{"compound": "C14H10F2N2O2", "space_group": "#14", "method": "r2SCAN+rVV10", "⟨q_Bader⟩(C) [e]": 0.28, "⟨q_Bader⟩(H) [e]": 0.17, "⟨q_Bader⟩(O) [e]": -1.24, "⟨q_Bader⟩(N) [e]": -0.89, "⟨q_Bader⟩(F) [e]": -0.69}